| Formula | Space group | Functional | Net magnetic moment [μB per atom] |
|---|---|---|---|
| CsCeCdSe3 (cesium cerium cadmium selenide) | #63 | DFT-r2SCAN | 0.17 |